NbPSe (space group Immm) by r2SCAN+rVV10 -> density 6.44 g/cm³, cohesive energy 5.20 eV/atom, states at Fermi level 0.356 per eV per atom